According to DFT-r2SCAN, ZnCu$_{2}$Ba$_{3}$ in P4/mmm has a compression modulus of 25 GPa.
According to GFN1-xTB (tight binding), AlGa$_{2}$PAs$_{2}$ in P3m1 has a compression modulus of 60 GPa.
According to DFT-r2SCAN, KH$_{4}$C$_{2}$PO$_{6}$ in P2$_{1}$ has a compression modulus of 20 GPa.
At the DFT-r2SCAN level, Ir$_{2}$Mg$_{4}$GeSi in P$\bar{6}$m2 shows a compression modulus of 114 GPa.